Computed values

Task: estimate the DFT-r2SCAN result for tolovkite (IrSbS).
Answer: cell volume V (12 atoms) 224.2 Å³ and volume per atom 18.68 Å³

Q: What does PET-OMat-S (machine-learned potential) give for RuAl5 [P-3m1, No. 164]?
A: The cell volume V (Z = 1) is 94.63 Å³.

Task: estimate the SevenNet-l3i5 (machine-learned potential) result for PbSrTi2O6 [P-6m2, No. 187].
Answer: cell volume V (10 atoms) 140.0 Å³

Task: estimate the BEEF-vdW result for NaLiS2 [P-6m2, No. 187].
Answer: cell volume V 82.70 Å³, number of formula units Z 1 and volume per atom 20.68 Å³

Q: What does DFT-PBEsol give for ScB4N5 [I-4, No. 82]?
A: The cell volume V (Z = 2) is 142.4 Å³ and the volume per atom is 7.118 Å³.

Q: What does DFT-r2SCAN give for Rb4SSe [R-3m, No. 166]?
A: The cell volume V (hexagonal axes) is 743.5 Å³ and the number of formula units Z is 3.

Q: What does DFT-r2SCAN give for K8Ba8Nb7ReS32 [Pm]?
A: The cell volume V (Z = 1) is 1636 Å³ and the volume per atom is 29.22 Å³.

Task: estimate the HISS+SOC result for AgAuAl2Se4 [I-4, No. 82].
Answer: cell volume V 386.8 Å³ and number of formula units Z 2

Task: estimate the r2SCAN+U result for YMn2O4 [P2/m, No. 10].
Answer: cell volume V 179.1 Å³, number of atoms in the cell 14 and volume per atom 12.79 Å³

Task: estimate the DFT-r2SCAN result for Lu4IrBi2 [I4/mcm, No. 140].
Answer: cell volume V 765.2 Å³, number of atoms in the cell 28 and volume per atom 27.33 Å³

Task: estimate the DFT-PBE result for Dy3Ni2Sn3 [Cmcm, No. 63].
Answer: cell volume V (32 atoms) 710.7 Å³ and volume per atom 22.21 Å³

Q: What does DFT-PBEsol give for fcc Ir [Fm-3m, No. 225]?
A: The cell volume V (4 atoms) is 56.31 Å³ and the volume per atom is 14.08 Å³.